Computed values

Crystal	Symmetry	System	Functional	Remark	Result
hR24-tungsten triboride	-	-	PET-MAD-S 1.6 (machine-learned potential)	-	wavenumber of the lowest-lying optical phonon at the Brillouin zone centre (negative if imaginary) 178.9 cm⁻¹
YPSe4	P-1	pressure: 1.5 GPa	r2SCAN+D3(BJ)	-	wavenumber of the lowest-lying optical phonon at the Brillouin zone centre (negative if imaginary) 57.97 cm⁻¹
Be3Zn2Te5	R3m	-	DFT (r2SCAN)	-	wavenumber of the lowest-lying optical phonon at the Brillouin zone centre (negative if imaginary) 36.45 cm⁻¹; orientationally averaged electronic relative permittivity εr,∞ 7.231; directionally averaged long-wavelength refractive index 2.689; birefringence Δn (ne − no) 0.014
RbAgHgSe2	C2/m	-	SevenNet-0 (machine-learned potential)	doubtful: it relaxed to a cell whose proportions differ from the given one's by over 8%	wavenumber of the lowest-lying optical phonon at the Brillouin zone centre (negative if imaginary) 19.13 cm⁻¹
NbMoGe4	C2/m	-	DFT (PBEsol)	-	wavenumber of the lowest-lying optical phonon at the Brillouin zone centre (negative if imaginary) 147.1 cm⁻¹
Pb5SnS5Se	P3m1	(0001) in-plane biaxial strain of +3.6%, no out-of-plane cell relaxation	DFT (PBEsol)	-	wavenumber of the lowest-lying optical phonon at the Brillouin zone centre (negative if imaginary) -54.25 cm⁻¹
ScPd4AlGa2	P4/mmm	-	DFT (PBEsol)	-	wavenumber of the lowest-lying optical phonon at the Brillouin zone centre (negative if imaginary) 71.38 cm⁻¹
AgInSb	Ima2	-	DFT (PBEsol)	-	wavenumber of the lowest-lying optical phonon at the Brillouin zone centre (negative if imaginary) 35.61 cm⁻¹; electron-phonon interaction constant lambda 1.048; electron mean free path λ (300 K) 3.877 nm
indium monotelluride	P-3m1	-	rVV10	-	wavenumber of the lowest-lying optical phonon at the Brillouin zone centre (negative if imaginary) 31.16 cm⁻¹
TiV2SiC4	P3m1	-	DFT (PBEsol)	-	wavenumber of the lowest-lying optical phonon at the Brillouin zone centre (negative if imaginary) 106.6 cm⁻¹
NbO	P-6m2	-	MACE-MPA-0 (machine-learned potential)	-	wavenumber of the lowest-lying optical phonon at the Brillouin zone centre (negative if imaginary) 229.2 cm⁻¹
Mo2NiAl3	R-3m	-	DFT (r2SCAN)	-	wavenumber of the lowest-lying optical phonon at the Brillouin zone centre (negative if imaginary) 141.0 cm⁻¹
YAgSn2S4	P2/m	-	DFT (r2SCAN)	-	wavenumber of the lowest-lying optical phonon at the Brillouin zone centre (negative if imaginary) -50.83 cm⁻¹
Ga3AlP2As2	R3m	(11-20) in-plane biaxial strain of +2%	DFT (r2SCAN)	-	wavenumber of the lowest-lying optical phonon at the Brillouin zone centre (negative if imaginary) 58.96 cm⁻¹
Au4Sn2Se3STe2	P1	fixed Ag4Sn2Se3STe2 cell	DFT (r2SCAN)	-	wavenumber of the lowest-lying optical phonon at the Brillouin zone centre (negative if imaginary) 31.92 cm⁻¹
PbHgSTe	Cm	-	DFT (r2SCAN)	-	wavenumber of the lowest-lying optical phonon at the Brillouin zone centre (negative if imaginary) -65.89 cm⁻¹